Zn₂OS (space group I-42d, #122), N_O by r2SCAN with HSE06 band edges => emission FWHM at 300 K for electron capture in charge state 0 0.32 eV
Ca₂PtRhO₆(0 1 0) slab (space group C2/m, #12), Ca₂PtRhO₆ termination above Ca₂PtRhO₆, from the bulk band edges by r²SCAN => CBM depth below vacuum 4.3 eV
GdTaO₄ (11-1)/Rb₂S₅ (001) heterojunction by r2SCAN+rVV10 with HSE06 band edges (remark: 4f levels left out) => valence band discontinuity ΔE_v (positive if higher in GdTaO₄) -2.19 eV, conduction band discontinuity ΔE_c (positive if higher in GdTaO₄) 0.66 eV
Li₄Au₂InSn (space group P-4m2, #115) by r²SCAN => shear modulus μ 25 GPa, elastic modulus (E) 66 GPa
Tl₂GeO₃ (space group Cmc2₁, #36), at T = 300 K by r2SCAN+rVV10 => median mean free path of heat carriers 16 nm, median group velocity of heat-carrying phonons 1.4 km/s, τ_median of heat-conducting phonons 12 ps
Ba₂MgO₃ (space group C2/c, #15) by r²SCAN => conduction-band density-of-states effective mass 2.5 m₀, effective density of states in the conduction band at 300 K 1e+20 cm^-3, energy offset of the second conduction band from the first 0.00 eV, hole effective mass m_h* 3.6 m₀, DOS effective mass m*_DOS (holes) 5.6 m₀, valence band effective density of states N_v at 300 K 3.3e+20 cm^-3
Ba₂Ir₂Sn (space group C2/c, #15), 193Ir Mössbauer resonance by r²SCAN => Ir isomer shift relative to Ir metal 1.41 mm/s
TmOI (thulium oxyiodide) (space group P4/nmm, #129), Tmᵢ by r2SCAN+rVV10 with HSE06 band edges => number of unpaired non-4f electrons (q = +3) 0.00, number of unpaired non-4f electrons (q = +2) 1, number of unpaired non-4f electrons (q = +1) 2, number of unpaired non-4f electrons (q = 0) 3, number of unpaired non-4f electrons (q = -1) 4
C₈H₃₀N₄O₂₄Sc₂ (space group P-1, #2) by HSE06 => theoretical direct band gap 5.25 eV, theoretical band gap with SOC 5.22 eV
LiBaAsF₆ (space group P312, #149) by r²SCAN => principal EFG component V_zz at the Li site -0.039 ×10²¹ V/m², EFG asymmetry (Li) 0.00, magnitude of C_Q(Li) 0.038 MHz, highest ν_NQR(Li) 0.019 MHz, principal EFG component V_zz at the Ba site -6.81 ×10²¹ V/m², EFG asymmetry (Ba) 0.00
FeRuAl₂ (space group P4/mmm, #123) by r²SCAN => Fe 3d orbital occupancy per atom 6.9, band center ε_3d − E_F of occupied Fe states -2.31 eV, Ru 4d orbital occupancy per atom 7.7, band center ε_4d − E_F of occupied Ru states -2.48 eV, Al 3p orbital occupancy per atom 2.2, band center ε_3p − E_F of occupied Al states -4.05 eV
zinc-blende aluminum arsenide, V_As-mediated Te_As diffusion, neutral charge state by HSE06 => three-dimensional migration energy 2.55 eV, highest solute-jump saddle-point energy E_sp 2.32 eV